Simulation summary

formula  symmetry  system  method  result
CrV2S4Se2  P3m1, #156  biaxially strained by +1.5% in the (0001) plane  PBEsol+DMFT  Sommerfeld coefficient γ 27.954 mJ/(mol K²)
FeN2Se2  C2/m, #12  -  r²SCAN+rVV10  distance to the convex hull 75 meV atom⁻¹; cohesive energy 4.13 eV atom⁻¹; DOS at EF 0.16 per eV per atom; unrenormalised electronic heat capacity coefficient 1.85 mJ/(mol K²); density 4.05 g/cm3
CoMnCaP2  I-4m2, #119  -  r2SCAN  distance to the convex hull 99 meV atom⁻¹; cohesive energy 4.19 eV atom⁻¹; DOS at EF 0.32 per eV per atom; unrenormalised electronic heat capacity coefficient 3.75 mJ/(mol K²); density 4.44 g/cm3
RhPt2Te6  P-31m, #162  -  r²SCAN+rVV10  distance to the convex hull 0.0 meV atom⁻¹; cohesive energy 4.14 eV atom⁻¹; DOS at EF 0.17 per eV per atom; unrenormalised electronic heat capacity coefficient 3.69 mJ/(mol K²); density 9.44 g/cm3; formation enthalpy with spin-orbit coupling -0.442 eV atom⁻¹
BaGeTeO6  P-6c2, #188  -  r2SCAN  heat capacity at constant volume (50 K) 29.7 J/(mol K); heat capacity at constant volume (100 K) 67.5 J/(mol K); heat capacity at constant volume (200 K) 126.9 J/(mol K); heat capacity at constant volume (298 K) 163.8 J/(mol K); heat capacity at constant volume (600 K) 205.2 J/(mol K); heat capacity at constant volume (1000 K) 216.9 J/(mol K)
Rh3SbTe  Pmc21, #26  -  r2SCAN  distance to the convex hull 33 meV atom⁻¹; cohesive energy 4.58 eV atom⁻¹; DOS at EF 0.51 per eV per atom; unrenormalised electronic heat capacity coefficient 5.95 mJ/(mol K²); density 9.53 g/cm3; formation enthalpy with spin-orbit coupling -0.340 eV atom⁻¹
AuLaSi2  Cmcm, #63  -  r2SCAN  distance to the convex hull 50 meV atom⁻¹; cohesive energy 4.86 eV atom⁻¹; DOS at EF 0.28 per eV per atom; unrenormalised electronic heat capacity coefficient 2.60 mJ/(mol K²); density 7.88 g/cm3; formation enthalpy with spin-orbit coupling -0.718 eV atom⁻¹
CoFe3Nb2  P63/mmc, #194  at 12 GPa  PBEsol+DMFT  Sommerfeld coefficient γ 26.502 mJ/(mol K²)